First-principles data

[r²SCAN] hexagonal AlPdTb: T_c (μ* = 0.10, no 4f moments) = 1.2 K, T_c (μ* = 0.16, no 4f moments) = 0.30 K
[PET-MAD-S 1.6 (machine-learned potential)] monoclinic ZnSn₂BeTe₄ (C2/m): lowest zone-center optical phonon frequency (negative if imaginary) = -102.2 cm⁻¹
[r²SCAN+rVV10] monoclinic SnSrSe₂ (Cm): nearest-neighbour Sn–Se distance = 2.79 Å, nearest-neighbour Sr–Se distance = 3.07 Å
[Boltzmann equation in r²SCAN] ZnGa2GeN4 (Pmn21), temperature: 300: orientationally averaged κ_lat at 300 K from r2SCAN = 90.1 W/(m·K), smallest principal value of the lattice thermal conductivity tensor at 300 K from the Boltzmann transport equation with r²SCAN = 87.95 W/(m·K), ratio of largest to smallest principal lattice thermal conductivity at 300 K from the phonon Boltzmann equation at the r²SCAN level = 1.06, average frequency-normalised phonon linewidth at 300 K (Boltzmann transport, r2SCAN) = 0.45 %, off-diagonal fraction κ_OD/κ_L at 300 K (BTE, r2SCAN) = 0.24 %
[r²SCAN] tetragonal Al₅PtHf (P4/mmm): bulk modulus B = 125 GPa
[r²SCAN + SOC] NiAs-type MgSe (P63/mmc), electrons: (S²σ/τ)_max at T = 300 K = 16 ×10¹⁰ W/(m K² s), (S²σ/τ)_max at T = 600 K = 53 ×10¹⁰ W/(m K² s), (S²σ/τ)_max at T = 900 K = 97 ×10¹⁰ W/(m K² s)
[r²SCAN+rVV10] rhombohedral NiBa (R3̄m): mean atomic volume = 32 A^3/atom
[r²SCAN+rVV10] trigonal Bi₂Te (P3̄m1): net magnetization = 0.0 μB per atom